{"compound": "orthorhombic BiEu2Sb2", "space_group": "Immm", "system": "P = 2 GPa", "method": "DFT-PBEsol", "volume [Å³/atom]": 28.6}
{"compound": "orthorhombic Sn2MgPbS4", "space_group": "Cmmm", "method": "MACE-MPA-0 (machine-learned potential)", "volume [Å³/atom]": 23.6}
{"compound": "monoclinic SrFe3P4O14", "space_group": "P21/c", "method": "r2SCAN+U", "volume [Å³/atom]": 11.9}
{"compound": "ZnCd2Al3Bi3Te3", "space_group": "Cm", "method": "DFT-r2SCAN", "volume [Å³/atom]": 32.5}
{"compound": "tetragonal AlPdBaSi2", "space_group": "I-4m2", "method": "DFT-PBEsol", "volume [Å³/atom]": 19.5}
{"compound": "tetragonal Al2Au2Y", "space_group": "I4/mmm", "method": "r2SCAN+D3(BJ)", "volume [Å³/atom]": 19.3}
{"compound": "CsHf2(PO4)3", "space_group": "R-3c", "method": "DFT-r2SCAN", "volume [Å³/atom]": 14.7}
{"compound": "triclinic Bi2K4O5", "space_group": "P-1", "method": "DFT-r2SCAN", "volume [Å³/atom]": 20.6}
{"compound": "orthorhombic LuGdO3", "space_group": "Pnma", "method": "DFT-r2SCAN", "volume [Å³/atom]": 13.7}
{"compound": "rhombohedral YRbTe2", "space_group": "R-3m", "method": "DFT-HSE06", "volume [Å³/atom]": 37.5}
{"compound": "tetragonal Ni12Fe3Ti", "space_group": "P4/mmm", "method": "DFT-r2SCAN", "volume [Å³/atom]": 11.0}
{"compound": "triclinic SnSbF7", "space_group": "P-1", "method": "DFT-r2SCAN", "volume [Å³/atom]": 14.5}
{"compound": "monoclinic C4H12AgN2O6", "space_group": "C2/c", "method": "rVV10", "volume [Å³/atom]": 8.6}
{"compound": "tetragonal AlAg2BS4", "space_group": "I-4", "method": "r2SCAN+rVV10", "volume [Å³/atom]": 18.4}
{"compound": "ZrTaAl", "space_group": "P63/mmc", "method": "DFT-PBEsol", "volume [Å³/atom]": 18.2}
{"compound": "triclinic LiGeTe2", "space_group": "P-1", "method": "r2SCAN+rVV10", "volume [Å³/atom]": 28.3}
{"compound": "trigonal RhAlGaFeO6", "space_group": "P3m1", "method": "r2SCAN+U", "volume [Å³/atom]": 10.2}
{"compound": "tetragonal Al8Mn4Ca", "space_group": "I4/mmm", "method": "DFT-r2SCAN", "volume [Å³/atom]": 16.0}
{"compound": "orthorhombic InNi3P5", "space_group": "P212121", "method": "r2SCAN+rVV10", "volume [Å³/atom]": 14.4}
{"compound": "tetragonal ThAgNTe", "space_group": "P4/nmm", "method": "r2SCANh", "volume [Å³/atom]": 22.1}
{"compound": "rhombohedral Cs3PS3", "space_group": "R3m", "system": "under uniaxial strain of +1.5% in the [1-100] direction", "method": "MACE-MPA-0 (machine-learned potential)", "volume [Å³/atom]": 36.1}
{"compound": "trigonal AlGaN2", "space_group": "P-3m1", "method": "r2SCAN+D3(BJ)", "volume [Å³/atom]": 10.4}
{"compound": "rhombohedral Al8YCa3", "space_group": "R3m", "method": "DFT-r2SCAN", "volume [Å³/atom]": 20.9}
{"compound": "CaY14HfON15", "space_group": "Imm2", "method": "r2SCAN+rVV10", "volume [Å³/atom]": 14.3}
{"compound": "orthorhombic Cu2O3", "space_group": "Fdd2", "method": "DFT-PBEsol", "volume [Å³/atom]": 9.7}
{"compound": "hexagonal BSe", "space_group": "P63/mmc", "method": "rev-vdW-DF2", "volume [Å³/atom]": 13.5}
{"compound": "tetragonal In3MgBa", "space_group": "I-4m2", "system": "(001) biaxial strain, ε = +0.5%", "method": "vdW-DF-C09", "volume [Å³/atom]": 29.1}
{"compound": "tetragonal AlPtNi2", "space_group": "I-4m2", "method": "DFT-r2SCAN", "volume [Å³/atom]": 12.4}
{"compound": "tetragonal FeSc2Mg3", "space_group": "P4/mmm", "method": "AM05", "volume [Å³/atom]": 19.8}
{"compound": "Mg2Hg2SeTe3", "space_group": "P3m1", "method": "DFT-r2SCAN", "volume [Å³/atom]": 33.2}
{"compound": "hexagonal AgF3", "space_group": "P6322", "method": "MACE-MPA-0 (machine-learned potential)", "volume [Å³/atom]": 14.7}
{"compound": "tetragonal Al2Au2Ba", "space_group": "P4/nmm", "system": "P = 0.5 GPa", "method": "PET-MAD-S 1.6 (machine-learned potential)", "volume [Å³/atom]": 22.5}